Calculated properties

According to r2SCAN+rVV10, Ag3Cu (P63/mmc) has a cell volume V (8 atoms) of 125.8 Å³.